DFT results

| formula | space group | system | functional | remark | result |
|---|---|---|---|---|---|
| C₈H₈Br₂N₂OSTe | P1̄ | - | HSE06 | - | theoretical least direct gap 2.38 eV; theoretical band gap with spin-orbit coupling 2.16 eV; theoretical least direct gap with spin-orbit coupling 2.37 eV |
| amorphous Si2N2O | - | Pd on Si's site, mean over sites | r2SCAN | the same calculation in HSE06 failed its lab check in oxides; a learned potential made the glass | transition level above valence band (0/-1) 0.66 eV; transition level above valence band (-1/-2) 1.61 eV |